Calculations on Se_i in monoclinic Bi2AgSe3Cl (P21/m) with HSE06 hybrid DFT (remark: further charges may be stable) yield a (+2/0) thermodynamic transition level above the valence band edge of 0.35 eV and a (+2/0) thermodynamic transition level below the conduction band edge of 0.75 eV.
Calculations on La4AgZn2Al (R-3m) with r2SCAN meta-GGA yield an incompressibility of 50 GPa.
Calculations on Sc3Ge2 (P63/mmc) with r2SCAN meta-GGA yield a total magnetic moment per atom of 0.0 μB per atom.
With r2SCAN meta-GGA, we obtain for tetragonal Rh5LaSbP2 (P4/mmm) an avg. Bader charge (La) of 1.60 e, an avg. Bader charge (Rh) of -0.40 e, an avg. Bader charge (Sb) of 0.63 e and an avg. Bader charge (P) of -0.11 e.